DFT results

Task: estimate the r2SCAN result for ordered Ga0.2Al0.8 [I4/m].
Answer: shear modulus 30 GPa and modulus of elasticity 82 GPa

Q: What does r²SCAN+U give for Ca3Cr2O14Si4 [C2/c]?
A: The shear modulus is 52.1 GPa, the modulus of elasticity is 135 GPa, the Poisson's ratio ν is 0.30, the D_calc is 3.50 g/cc, the bulk modulus −V(∂P/∂V) is 109 GPa and the universal elastic anisotropy (A_U) is 1.4.